First-principles data

compound  space group  case  method  surface energy γ [J/m^2]
C5H16Cl2MgO9P2  P-1  (001) surface, ending in H over half a plane of H and H  r²SCAN+rVV10  0.08
MoSi2-type Zr2Pd  I4/mmm  (101) surface, ending in half a plane of Pd over Zr  r2SCAN  1.95
Hg2 La1  #194  (11-21)-oriented surface  r2SCAN  0.79
ordered CdSn0.5Ge0.5N2  #7  (100)-oriented surface  r²SCAN+rVV10  1.76